Calculated properties

formula	symmetry	case	method	remark	result	experiment
cubic Ag3VTe4	P-43m	-	r²SCAN	-	volume per atom 32.9 Å^3/atom	-
NaLiZrSe3	P21/m	-	r²SCAN shifted to the HSE06 gap	-	index of refraction at 39° to the a-axis for a wavelength of 589 nm 2.68; index of refraction at 589 nm for light polarized 49° from the c-axis 2.91; RI at 589 nm (along b) 3.74	-
hexagonal ScAu4Zn6	P-6m2	-	r²SCAN	-	number of 3d electrons per scandium atom in filled states 2.0; barycentre of the filled part of the Sc 3d band referenced to the Fermi energy -1.98 eV; number of 5d electrons per gold atom in filled states 9.8; barycentre of the filled part of the Au 5d band referenced to the Fermi energy -5.22 eV; number of 3d electrons per zinc atom in filled states 10; barycentre of the filled part of the Zn 3d band referenced to the Fermi energy -7.63 eV	-
trigonal BaBi2S6	P-31m	-	PBEsol	-	volume per atom 29.2 Å^3/atom	-
cubic CsK2Sb	-	Sn_Sb	r²SCAN+rVV10 with HSE06 band edges	-	number of unpaired electrons in the +1 charge state 2; number of unpaired electrons in the 0 charge state 1; number of unpaired electrons in the -1 charge state 0.00	-
orthorhombic Ni5Pt3	Cmmm	-	r²SCAN	-	DOS(EF) 1.24 per eV per atom	-
B2 RbF	-	-	r²SCAN+SOC	-	spin-orbit splitting energy Δ0 of the valence band 0.092 eV; spin splitting ΔEVB 0.00 meV; valence-band spin-splitting strength αv 0.00 eV Å; energy separation of the spin-split conduction bands 0.00 meV; spin-splitting parameter α of the conduction band 0.00 eV Å	-
tetragonal ordered Mg0.5Cd0.5Te	I-42d	self-localized electron	r²SCAN+rVV10	no self-trapped carrier was found	self-trapping energy 0.00 eV	-
BaBiO3	Pm-3m	neutral O vacancy, O-rich	r²SCAN	Another defect let the crystal relax to a form that is 4 meV per atom lower, so the crystal may be unstable, though in a metal so small a gain may come from the sampling of k-points	formation energy before relaxation 2.38 eV	-
orthorhombic NiSi(011) contact to cubic InSb(100)	-	-	r²SCAN+rVV10 with HSE06 band edges	this method failed a lab check: a barrier's change between two metals on one substrate	Schottky barrier Φn -0.06 eV	-
SrLa2YIr	P4/mmm	193Ir Mössbauer spectrum	r²SCAN	-	Ir Mössbauer isomer shift with respect to iridium metal 3.71 mm/s	-
Ca2NiCu	P21/m	-	r²SCAN	-	E_form -0.08 eV per atom	-
Ba8Au5	C2/m	-	r²SCAN	-	mass per unit volume 6.47 g/cm³; ΔE vs. competing phases 11 meV atom⁻¹; E_coh 3.19 eV per atom; DOS at EF 0.88 per eV per atom	-
monoclinic LiYI4	P2/m	-	r²SCAN+rVV10 shifted to the HSE06 gap	-	index of refraction at 589 nm for light polarized 45° from the c-axis 2.10; RI at 589 nm (along b) 2.15; index of refraction at 26° to the a-axis for a wavelength of 589 nm 2.19	-
hexagonal Zr2Fe3Co	P63/mmc	-	r²SCAN	-	C_abs/V of a small sphere in water (400–700 nm) 13 μm²/μm³; C_abs/V of a small sphere in water (700–1350 nm) 3.5 μm²/μm³	-
hexagonal ZrBe5	P6/mmm	(10-10)-oriented surface, terminated by Be over 2 Be	r²SCAN	-	electron work function 4.67 eV	-
hexagonal ZrIrSn	P-62m	-	r²SCAN	-	computed band-gap energy (incl. SOC) 0.00 eV	-
tetragonal TiV5Pd2	P-4m2	-	r²SCAN	-	nearest-neighbour spacing d(V–V) 2.41 Å; shortest Ti–V bond length 2.43 Å; shortest V–Pd bond length 2.70 Å	-
tetragonal CaAg2O4	I41/a	O_i	HSE06	-	trap level Et − Ev (+1/0) 0.61 eV; donor ionization energy (+1/0) 1.87 eV	-
orthorhombic MgGeN2(100)/trigonal MgAl2C2(10-11) heterojunction	-	-	r²SCAN+rVV10 with HSE06 band edges	-	valence-band edge of the film above that of the substrate -1.10 eV; conduction-band edge of the film above that of the substrate 0.54 eV	-
orthorhombic CuFe2O4	Imma	-	r²SCAN+U	-	modulus of rigidity 65 GPa; Young's modulus (Y) 175 GPa	CuFe2O4 (phase not stated): Young's modulus 150 GPa (298 K, approximate)
tetragonal Cu2Se	P43212	-	r²SCAN	-	energy above hull (E_hull) 64 meV atom⁻¹; E_coh 3.53 eV per atom; mass per unit volume 6.98 g/cm³	Cu2Se (phase not stated): cohesive energy 3.34 eV per atom (heats of formation), density 6.75 g/cm³ (303 K)
monoclinic Cs3NpCl6	C2/m	-	HSE06	-	computed direct gap Eg^dir 3.70 eV	-
monoclinic Tl3OsCl7	Cm	-	r²SCAN+rVV10	-	volume per atom 28.6 Å^3/atom	-